## trigonal Cu$_2$Au$_7$ in P$\bar{3}$1m, no. 162
r2SCAN meta-GGA results
conventional cell volume (9 atoms): 147.6 Å³
volume per atom: 16.40 Å³

## orthorhombic ZrCl$_4$ in Cmmm, no. 65
r2SCAN+D4 results
volume of the unit cell (Z = 2): 273.4 Å³
volume per atom: 27.34 Å³

## orthorhombic HfTiN in Cmmm, no. 65
DFT (PBEsol) results
unit-cell volume: 162.2 Å³
number of atoms in the cell: 12

## RuS2 in P42/mnm
r2SCAN+D3(BJ) results
volume of the unit cell: 102.8 Å³
number of formula units Z: 2
volume per atom: 17.13 Å³

## cubic TiNbVAl in F$\bar{4}$3m, no. 216
r2SCAN meta-GGA results
unit-cell volume: 260.0 Å³
number of atoms in the cell: 16

## La2Hg2I in P63/mmc
r2SCAN+rVV10 results
conventional cell volume (Z = 2): 317.0 Å³

## Ca3AsP in Pm-3m
r2SCAN+rVV10 results
unit cell volume (5 atoms): 156.5 Å³
volume per atom: 31.30 Å³

## hexagonal MoIr$_3$ in P6$_3$/mmc, no. 194
DFT (PBEsol) results
cell volume V (8 atoms): 113.7 Å³

## tetragonal HfAu$_4$ in I4/m, no. 87
DFT (PBEsol) results
volume of the unit cell: 173.8 Å³
number of formula units Z: 2
volume per atom: 17.38 Å³

## tetragonal Ni$_2$B in I4/mcm, no. 140
DFT (PBE) results
unit-cell volume (Z = 4): 105.5 Å³

## tetragonal Si(CN$_2$)$_2$ in P$\bar{4}$n2, no. 118
r2SCAN meta-GGA results
unit cell volume (Z = 2): 261.0 Å³
volume per atom: 18.64 Å³

## cubic SiGe$_7$ in P$\bar{4}$3m, no. 215
DFT-LDA results
unit-cell volume: 178.5 Å³
number of formula units Z: 1
volume per atom: 22.32 Å³